Computed values

According to DFT-r2SCAN, Ba3ZnSi3 [Imm2] has an average volume per atom of 30 Å³/atom.
At the r2SCAN+rVV10 level, MgHg4Se5 [P3m1] shows a density of states at the Fermi energy of 0.006 per eV per atom.